First-principles data

| crystal | space group | case | theory | least vertical distance from the electrons' band to the next, near its edge, in HSE06, up to 5 eV [eV] |
|---|---|---|---|---|
| CdHg3O16PbSn3Zn4 | P1 | carriers: electrons | HSE06 | 2.68 |